Crystal; Space group; System; Theory; Remark; Result
La3(TeO6)(BO3); P63; at 300 K; r2SCAN meta-GGA; -; "frequency at which the normalised accumulated lattice thermal conductivity for 100 nm crystallites reaches 50% 55 cm-1; frequency at which the normalised accumulated lattice thermal conductivity for 100 nm crystallites reaches 90% 179 cm-1"
Sr₂NbN₃; C2/c; missing niobium atom, optimal growth conditions for forming the defect; r2SCAN with HSE06 band edges; -; "charge-state -4 formation energy (EF at the VB maximum) 14.26 eV; charge-state -5 formation energy (EF at the VB maximum) 17.04 eV"
delafossite AgAlO2; R-3m; at 300 K; r2SCAN meta-GGA; -; "cubic anharmonic force as a percentage of the harmonic force at classical thermal displacements 14; percentage contribution of four-phonon processes to the scattering of heat-carrying phonons 12; wave-like tunneling share of κL in percent 0.00"
ZrTaC₂; P3̄m1; -; DFT (PBEsol); -; "electronic DOS in a window of about ±0.4 eV centered on the Fermi energy 0.256 states/eV per atom; G_Hill 206.5 GPa; E_Hill 499.6 GPa; elastic stiffness coefficient c11 548.1 GPa; elastic stiffness coefficient c12 141.2 GPa; elastic stiffness coefficient c13 168.9 GPa"
LaYAsTe; R3m; -; r2SCAN+rVV10; -; "principal component of the electric field gradient at the lanthanum site -0.05 ×10²¹ V/m²; asymmetry parameter η of the La EFG tensor 0.00; modulus of the lanthanum nuclear quadrupole coupling e²Qq/h 0.244 MHz; max. NQR freq. (La) 0.052 MHz; principal component of the electric field gradient at the yttrium site 0.38 ×10²¹ V/m²; asymmetry parameter η of the Y EFG tensor 0.00"
Cd₂AsI; I4̄2d; -; HSE06 hybrid DFT; -; calculated Eg 1.52 eV
LaCuOS; P4/nmm; -; r2SCAN meta-GGA; -; "pressure coefficient of the band gap dE_g/dP -5.6 meV/GPa; calculated band gap volume deformation potential 0.50 eV; calculated dE_g^dir/d ln V 0.50 eV; modulus of hydrostatic compression 89.1 GPa"
TaW; Cmmm; -; PBEsol with spin–orbit coupling; -; "EPC constant λ 0.38; partial λ of the lowest three phonon branches relative to λ_tot 62 %; SC transition temperature (Tc) 0.19 K; superconducting critical temperature Tc (anisotropic calculation) 0.24 K; McMillan superconducting critical temperature 0.22 K; superconducting transition temperature from the Allen–Dynes formula 0.22 K"
CuPd(110) bonded to TiO₂(101) (rutile type); -; -; r2SCAN+rVV10; this method failed a lab check: a work of adhesion's change between two substrates; "separation work 1.23 J m-2; W_adh (upper limit 2 × metal surface energy) 1.23 J m-2; contact angle (CA) 112 deg"
SnBi3Sb4; Amm2; -; r2SCAN+rVV10; -; "plasma frequency ωp 4.97 eV; √⟨v_F²⟩ 8.84 ×10⁵ m/s; interconnect figure of merit ρλ 20.3 ×10⁻¹⁶ Ω m²; lowest free-carrier plasma energy 2.36 eV; maximum Drude plasma frequency 7.62 eV; resistivity–mean free path product along the best axis 10.0 ×10⁻¹⁶ Ω m²"
NiPdPtAu; P4mm; -; r2SCAN meta-GGA; -; "closest Ni–Pt contact distance 2.56 angstrom; closest Ni–Pd contact distance 2.58 angstrom; dNN(Au–Au) 2.80 angstrom"
CrP; P63/mmc; -; r2SCAN meta-GGA; -; "per-atom electron population of the occupied Cr(3d) states 5.0; EF-referenced center of mass of the occupied Cr 3d partial DOS -2.80 eV; per-atom electron population of the occupied P(3p) states 3.8; EF-referenced center of mass of the occupied P 3p partial DOS -3.97 eV"
CaYCuS3; Pnma; -; r2SCAN meta-GGA; -; calculated Eg 1.45 eV
Y3ScO6; R-3; electrons; r2SCAN with spin–orbit coupling; -; "maximum PF/τ at 300 K 7.6 ×10¹⁰ W/(m K² s); maximum PF/τ at 600 K 16 ×10¹⁰ W/(m K² s); maximum PF/τ at 900 K 22 ×10¹⁰ W/(m K² s)"
Ca₂Nb₂O₇; Cmc2₁; -; r2SCAN meta-GGA; -; "elastic stiffness constant C44 22.5 GPa; elastic stiffness constant C55 88.9 GPa; elastic stiffness constant C66 68.2 GPa"
YScSe₃; R3; -; r2SCAN+rVV10; -; "root mean square atomic displacement (Y, ∥ c, 298 K) 0.107 angstrom; square root of the mean-square displacement (MSD) of Y along an axis normal to c at 298 K 0.089 angstrom; root mean square atomic displacement (Sc, ∥ c, 298 K) 0.092 angstrom; square root of the mean-square displacement (MSD) of Sc along an axis normal to c at 298 K 0.097 angstrom; root mean square atomic displacement (Se, ∥ c, 298 K) 0.098 angstrom; square root of the mean-square displacement (MSD) of Se along an axis normal to c at 298 K 0.094 angstrom"
BaZn₂Al₅; Immm; (100) surface, thickness t = 10.6 Å; GAM; -; electronic DOS in a window of about ±0.2 eV centered on the Fermi energy 0.297 states/eV per atom
Ti₂NbSi₂; P4/mbm; neutral missing silicon atom, 30-atom host supercell; HSE06 hybrid DFT; -; electronic DOS in a window of about ±0.4 eV centered on the Fermi energy 0.448 states/eV per atom
barium tetragermanate-type BaSi₄O₉; P321; nitrogen at the oxygen position, Wyckoff site 6g, x = 0.11, y = 0.79, z = 0.33; HSE06 hybrid DFT; -; "(+/2+) defect level above the top of the valence band 1.15 eV; (+/2+) defect level below the bottom of the conduction band 5.30 eV; (0/+) defect level above the top of the valence band 1.25 eV; (0/+) defect level below the bottom of the conduction band 5.20 eV; (−/0) defect level above the top of the valence band 2.44 eV; (−/0) defect level below the bottom of the conduction band 4.01 eV"
KIn3Cr2O8(OH)6; R-3m; (01-12) surface, ending in O over 2 O, O and Cr, from the bulk band edges; r2SCAN meta-GGA; -; surface electron affinity (EA) 5.07 eV
FrCm₂Cl₈; Cmmm; -; r2SCAN+rVV10; -; "plasma frequency ωp 2.17 eV; √⟨v_F²⟩ 10.8 ×10⁵ m/s; interconnect figure of merit ρλ 113 ×10⁻¹⁶ Ω m²; lowest free-carrier plasma energy 0.03 eV; maximum Drude plasma frequency 3.75 eV; resistivity–mean free path product along the best axis 37.7 ×10⁻¹⁶ Ω m²"
Ru3Co5; Cmmm; -; r2SCAN meta-GGA; -; "electronic DOS in a window of about ±0.2 eV centered on the Fermi energy 1.071 states/eV per atom; spin polarization near the Fermi level -3.75 %; highest spin moment of any atom 2.021 μ_B"
CdZnSbAs; P2₁2₁2₁; -; r2SCAN meta-GGA; -; V/N 26.2 Å³ per atom
W₃Cr; Fm3̄m; (110) surface, thickness t = 6.5 Å; DFT (PBEsol); -; surface energy per unit area 3.58 J m-2